DFT results

compound; space group; method; cell volume V (Z = 2) [Å³]
MgInGaTe4; I-4, No. 82; r2SCAN+rVV10; 466.5